HSE06 gives In5AlP6 in Pm a ρ of 4.408 g/cc, an average nearest-neighbour interatomic distance of 2.487 Å, an a-axis length of 7.134 Å, a b-axis lattice constant of 4.118 Å, a length of lattice vector c of 10.09 Å and a β angle of the conventional unit cell of 90.03 °. r2SCAN+rVV10 gives half-Heusler LiMgSb an average volume per atom of 24 Å³/atom. PBEsol gives Sc6Al2BO in Fm-3m, cubic a min. optical phonon freq. at Γ (imag. as negative) of 101.8 cm⁻¹, an electron-phonon coupling constant λ of 0.122 and a 300 K electron mean free path of 12.16 nm. r2SCAN+U gives Sr2LaNpO6 in P21/c, monoclinic a magnitude of m_s(Np) with SOC of 1.71 μB.